Calculated properties

Q: What does PET-OMAD-S (machine-learned potential) give for cubic Cr3Ir in Pm-3n?
A: The unit-cell volume (Z = 2) is 96.78 Å³.

Task: estimate the PBEsol result for monoclinic Ta4Pd4AgAu3 in C2.
Answer: unit-cell volume 382.3 Å³ and number of atoms in the cell 24